Calculated properties

Zr<sub>4</sub>S<sub>2</sub>Se<sub>5</sub>Te (space group P3m1, trigonal) / r2SCAN+D3(BJ) / unit cell volume (12 atoms) 305.1 Å³ / volume per atom 25.43 Å³
Na<sub>3</sub>U<sub>2</sub>NpN<sub>6</sub> (sodium uranium neptunium nitride) (space group C2/m, monoclinic) / r²SCAN / cell volume 359.5 Å³ / number of formula units Z 2
Hf3Pd4Al (space group P4/mmm) / r²SCAN / volume of the conventional unit cell 136.8 Å³ / number of formula units Z 1
Ga<sub>4</sub>Al<sub>3</sub>InSb<sub>8</sub> (gallium aluminum indium antimonide) (space group R3m, rhombohedral) / SevenNet-l3i5 (machine-learned potential) / conventional cell volume (hexagonal axes) 1476 Å³ / number of atoms in the cell 48 / volume per atom 30.74 Å³